{"formula": "AlGa2NP2", "sg": "Cm", "xc": "PBEsol", "average distance from the N site to its 4 nearest neighbors [angstrom]": 2.005}